Calculated properties

Task: estimate the r2SCAN meta-GGA result for MnIr3 (#139).
Answer: main component Vzz of the EFG tensor at Mn -0.76 ×10²¹ V/m², asymmetry parameter of the electric field gradient at Mn 0.00, magnitude of the Mn quadrupole coupling constant 6.06 MHz and frequency of the uppermost Mn NQR line 1.82 MHz